Simulation summary

Al4Si (R-3m) by r2SCAN -> rms Fermi velocity 14.26 10⁵ m/s, plasma frequency for light polarized along a 11.17 eV, ω_p (E ∥ b) 11.17 eV, c-axis plasma energy ħω_p 11.00 eV
ThCr2Si2-type SmCo2Si2 by r2SCAN -> rms Fermi velocity 4.61 10⁵ m/s, plasma frequency for light polarized along a 3.42 eV, ω_p (E ∥ b) 3.42 eV, c-axis plasma energy ħω_p 5.12 eV
Pt2Ge3 (Pnma) by r2SCAN -> rms Fermi velocity 6.80 10⁵ m/s, plasma frequency for light polarized along a 2.04 eV, ω_p (E ∥ b) 4.89 eV, c-axis plasma energy ħω_p 4.02 eV
Sr2Rh3Zn (R-3m) by r2SCAN -> rms Fermi velocity 3.81 10⁵ m/s, plasma frequency for light polarized along a 3.53 eV, ω_p (E ∥ b) 3.53 eV, c-axis plasma energy ħω_p 1.90 eV
Li3Sr3Zn (Imm2) by r2SCAN -> rms Fermi velocity 4.74 10⁵ m/s, plasma frequency for light polarized along a 3.11 eV, ω_p (E ∥ b) 3.74 eV, c-axis plasma energy ħω_p 3.35 eV